{"compound": "CaMg3O4", "space_group": "#47", "method": "DFT (r2SCAN)", "cell volume (8 atoms) [Å³]": 84.16, "volume per atom [Å³]": 10.52}
{"compound": "MnP-type WP", "method": "DFT-PBE", "cell volume (Z = 4) [Å³]": 117.7}
{"compound": "Ta3PtB4", "space_group": "#47", "method": "DFT-PBEsol", "cell volume (8 atoms) [Å³]": 86.88}
{"compound": "HfTi2Nb2N5", "space_group": "#160", "method": "DFT (r2SCAN)", "cell volume (hexagonal axes, Z = 3) [Å³]": 312.8, "volume per atom [Å³]": 10.43}
{"compound": "Pb3Si3CGe5", "space_group": "#156", "method": "optB88-vdW", "cell volume [Å³]": 305.0, "number of atoms in the cell": 12, "volume per atom [Å³]": 25.42}
{"compound": "Mn7Si", "space_group": "Fm-3m", "method": "DFT (r2SCAN)", "cell volume [Å³]": 454.1, "number of atoms in the cell": 32, "volume per atom [Å³]": 14.19}
{"compound": "Ta3Mo3Ge2Si", "space_group": "#189", "method": "DFT-PBEsol", "cell volume [Å³]": 138.5, "number of formula units Z": 1}
{"compound": "MgAu2GeO4", "space_group": "#82", "method": "HISS", "cell volume (Z = 2) [Å³]": 221.2}
{"compound": "thiospinel MnCr2S4", "method": "MS2", "cell volume [Å³]": 1024, "number of atoms in the cell": 56}
{"compound": "LaF3", "space_group": "P63/mmc", "method": "DFT (r2SCAN)", "cell volume [Å³]": 110.0, "number of atoms in the cell": 8, "volume per atom [Å³]": 13.75}
{"compound": "PuOs2Ge2", "space_group": "#139", "method": "MACE-MPA-0 (machine-learned potential)", "cell volume (Z = 2) [Å³]": 182.5, "volume per atom [Å³]": 18.25}
{"compound": "ordered Ga0.2Al0.8As", "space_group": "#44", "method": "DFT-PBEsol", "cell volume (20 atoms) [Å³]": 457.7}